Calculated properties

compound & symmetry & method & remark & result \\
\hline
AlZn2CuTe4 & #121 & r2SCAN meta-GGA & signs depend on the cell's orientation & second-harmonic coefficient (d14) 46.1 pm/V \\
a-Ga30As5S65 (at.%) & - & r2SCAN+rVV10 & a learned potential made the glass; this method failed its lab check; its conductivities tend to be low & Allen-Feldman thermal conductivity at 300 K 0.250 W/(m K); thermal diffusivity at 300 K 0.160 mm²/s \\